Calculated properties

La2Ru [Pnma] / DFT (r2SCAN) / interband ε$_{2}$ at 3 eV 17 / interband ε$_{2}$ at 5 eV 5.6
Au$_{3}$In$_{2}$Sn intermetallic [P2$_{1}$/m] / DFT (r2SCAN) / interband ε$_{2}$ at 0.5 eV 164 / interband ε$_{2}$ at 0.75 eV 96 / interband ε$_{2}$ at 1 eV 56 / interband ε$_{2}$ at 1.25 eV 36 / interband ε$_{2}$ at 1.5 eV 27 / interband ε$_{2}$ at 2 eV 16